{"formula": "HgSr2P2", "sg": "I4/mmm, #139", "xc": "r²SCAN", "cell volume [Å³]": 311.3, "number of atoms in the cell": 10}
{"formula": "Tc5RuSb", "sg": "P21/m", "xc": "r²SCAN", "unit cell volume [Å³]": 208.5, "number of atoms in the cell": 14}
{"formula": "UY6O12", "sg": "R-3, #148", "xc": "r²SCAN", "unit-cell volume (hexagonal axes, 57 atoms) [Å³]": 802.6, "volume per atom [Å³]": 14.08}
{"formula": "Nb4Se3S", "sg": "P-6m2, #187", "xc": "PET-OMat-S (machine-learned potential)", "conventional cell volume (8 atoms) [Å³]": 140.7}
{"formula": "Ga2CuPt4La", "sg": "C2/m, #12", "xc": "GGA-PBEsol", "unit cell volume (16 atoms) [Å³]": 272.4, "volume per atom [Å³]": 17.03}
{"formula": "B2 CdSr", "xc": "LDA", "conventional cell volume [Å³]": 59.56, "number of atoms in the cell": 2, "volume per atom [Å³]": 29.78}
{"formula": "NbV2Fe3", "sg": "P4/mmm", "xc": "r²SCAN", "volume of the unit cell [Å³]": 79.80, "number of formula units Z": 1}
{"formula": "Mg3Hg2Te5", "sg": "R3m, #160", "xc": "r²SCAN", "cell volume (hexagonal axes) [Å³]": 1033, "number of atoms in the cell": 30}
{"formula": "Nb2CH", "sg": "P3m1", "xc": "r²SCAN", "conventional cell volume (4 atoms) [Å³]": 44.60, "volume per atom [Å³]": 11.15}
{"formula": "mu-Co7Mo6", "xc": "EAM (force field)", "volume of the unit cell (hexagonal axes) [Å³]": 531.1, "number of atoms in the cell": 39}
{"formula": "AlSc2FeO6", "sg": "P31m, #157", "xc": "r2SCAN+U", "cell volume (30 atoms) [Å³]": 320.7}
{"formula": "MnP-type NiSi", "sg": "Pnma", "xc": "GGA-PBE", "unit cell volume [Å³]": 97.82, "number of formula units Z": 4}
{"formula": "Ti3Zr2Ge4", "sg": "P21/c, #14", "xc": "r²SCAN", "unit cell volume [Å³]": 307.1, "number of atoms in the cell": 18}
{"formula": "Pb4S3O5", "sg": "P1, #1", "xc": "LDA", "volume of the conventional unit cell (12 atoms) [Å³]": 209.2}
{"formula": "MnFe5GeGa", "sg": "Amm2, #38", "xc": "GGA-PBEsol", "unit cell volume [Å³]": 182.9, "number of formula units Z": 2, "volume per atom [Å³]": 11.43}
{"formula": "GaAl3PSb3", "sg": "R3m", "xc": "OFR2", "unit-cell volume (hexagonal axes) [Å³]": 643.8, "number of atoms in the cell": 24}